Calculations on Si2O(PO4)2 [R-3] with r²SCAN yield a magnetic moment per formula unit of 0.00 μB.
With r²SCAN, we obtain for NPTi3 [Cmcm] a magnetic moment per formula unit of 0.00 μB.
Calculations on HfZrTiVS8 [P2/m] with rev-vdW-DF2 (remark: another spin order may be lower) yield a magnetic moment per formula unit of 1.01 μB.
Calculations on B3CrFe [Cmcm] with r²SCAN yield a magnetic moment per formula unit of 0.00 μB.